Simulation summary

compound, symmetry, case, functional, remark, result, experiment
Th2S3-type Ti2O3, Pnma, -, r2SCAN+rVV10, -, formation energy from the elements -3.24 eV atom⁻¹, "Ti2O3 (trigonal, R-3c): formation enthalpy -1521 kJ/mol (298 K)"
trigonal Ba2 Mg1 S3, P-3m1, -, r2SCAN meta-GGA, -, softest optical mode frequency at q = 0 (negative if unstable) 66.15 cm^-1, -
tetragonal Ca1 Ga2 Se4, I422, "lithium substitutional on calcium, under the most favorable growth conditions for the defect", r2SCAN+rVV10 with HSE06 band edges, further charges may be stable, formation energy at the VBM for charge state +1 1.56 eV; formation energy at the VBM for charge state 0 1.06 eV; formation energy at the VBM for charge state -1 1.41 eV, -
cubic As6 Mg4 Rh7, Im-3m, "zinc substitutional on magnesium, sublattice concentration 1/8", HSE06 hybrid DFT, -, DOS near EF (about ±0.4 eV) 0.255 states/eV per atom, -
CaRh3O4, Pm-3n, -, r2SCAN meta-GGA, -, cell volume per atom 11.5 Å^3/atom, -
rhombohedral Fe1 La2 O6 Rh1, R-3, -, HSEsol, -, strong optical absorption onset E_onset at 10 μm⁻¹ 2.583 eV; R at 589 nm 22.40 %; refractive index at 589 nm 2.797; Im(ñ) at 589 nm 0.000; refractive index at 193 nm 2.081; Im(ñ) at 193 nm 0.797, -
SrAgP, P-6m2, -, GGA-PBEsol, doubtful: two programs disagree under PBEsol, phonon contribution to the basal-plane electrical resistivity at 300 K 92.61 μΩ-cm, -
orthorhombic Co2 Rh1 W1, Amm2, -, r2SCAN meta-GGA, -, largest local spin moment inside an integration sphere 1.47 Bohr magnetons, -
BaV2O6, C222, electrons, r2SCAN + spin-orbit coupling, -, thermopower S with 1e+18 carriers/cm³ at 300 K -682 μV/K; thermopower S with 1e+19 carriers/cm³ at 300 K -484 μV/K; thermopower S with 1e+20 carriers/cm³ at 300 K -292 μV/K; thermopower S with 1e+21 carriers/cm³ at 300 K -123 μV/K, -
Pd5AuBi4, Immm, -, rev-vdW-DF2, -, DOS near EF (about ±0.2 eV) 0.468 states/eV per atom, -
monoclinic As2 Au1 Ba4 Bi2, C2/m, -, r2SCAN+rVV10, -, Vzz at the Ba nucleus 8.61 ×10²¹ V/m²; EFG asymmetry parameter η at the Ba site 0.65; unsigned quadrupole coupling constant (QCC) of Ba 49.1 MHz; highest ν_NQR(Ba) 26.2 MHz; Vzz at the Bi nucleus 84.1 ×10²¹ V/m²; EFG asymmetry parameter η at the Bi site 0.95, -
tetragonal Ag1 F4 Sr1, I4/mcm, -, r2SCAN meta-GGA, -, Vzz at the Ag nucleus -9.56 ×10²¹ V/m²; EFG asymmetry parameter η at the Ag site 0.21; Vzz at the Sr nucleus 2.75 ×10²¹ V/m²; EFG asymmetry parameter η at the Sr site 0.00; unsigned quadrupole coupling constant (QCC) of Sr 20.3 MHz; highest ν_NQR(Sr) 3.39 MHz, -